## ordered Cs₀.₅Li₀.₅ClF₄ (C2/m)
HSE06 hybrid DFT results
calculated lowest direct bandgap: 5.30 eV
calculated E_g^SOC: 5.22 eV

## tetragonal FeNi(101) grown on hexagonal Cd(0001)
r2SCAN+rVV10 results
ideal work of separation (W_sep): 2.22 J/m2
shortest film–substrate distance: 2.55 Å
contact potential difference Φ(FeNi) − Φ(Cd): 1.05 eV

## BeGeAs2 (I-42d), Ge on As's site
r2SCAN with HSE06 band edges results
emission FWHM at room temperature for electron capture in charge state 0: 0.24 eV

## ZnGaInO₄ (P2/m), Li–vacancy defect pair (LiZn–VO), an ordered alloy
r2SCAN meta-GGA results
metastable (+/0) defect level above the top of the valence band: 1.94 eV
metastable (0/-) defect level above the top of the valence band: 1.87 eV

## Zn₂PtBa (R3m)
r2SCAN meta-GGA results
elastic constant C11: 118 GPa
elastic constant C12: 68.9 GPa
elastic constant C13: 25.4 GPa
elastic constant C33: 83.8 GPa
elastic constant C44: 10.9 GPa
elastic constant C14: -1.8 GPa

## ZrHf₂C₂ (R-3m)
PBEsol+SOC results
Drude plasma energy: 3.3 eV
rms Fermi velocity √⟨v_F²⟩: 0.41 ×10⁶ m/s
logarithmic moment ω_ln of the Eliashberg function: 20 meV
coupling-weighted RMS phonon energy: 38 meV
EPC constant λ × second moment of the phonon energy ⟨ω²⟩: 310 meV²
phonon energy at which the cumulative electron-phonon coupling λ(ω) reaches half its total: 18 meV

## Ca2Ag12Ga5 (R-3m)
r2SCAN meta-GGA results
calcium electric field gradient (V_zz): 1.21 ×10²¹ V/m²
Ca quadrupolar asymmetry parameter η_Q: 0.00
magnitude of e²qQ/h at the Ca site: 1.19 MHz
highest Ca NQR frequency: 0.255 MHz

## wurtzite BeO (P63mc), C on O's site
r2SCAN with HSE06 band edges results
unpaired-electron count n_unp at a net charge of +4: 0.00
unpaired-electron count n_unp at a net charge of +3: 1
unpaired-electron count n_unp at a net charge of +2: 0.00
unpaired-electron count n_unp at a net charge of +1: 3
unpaired-electron count n_unp at a net charge of 0: 2
unpaired-electron count n_unp at a net charge of -1: 1